First-principles data

| Crystal | Space group | Theory | Wavenumber of the highest-lying longitudinal polar phonon [cm^-1] |
|---|---|---|---|
| trigonal Mg₂ZnSb₂ | P3m1, #156 | r2SCAN meta-GGA | 276 |
| SrGeO3 | Pm-3m | r2SCAN meta-GGA | 745 |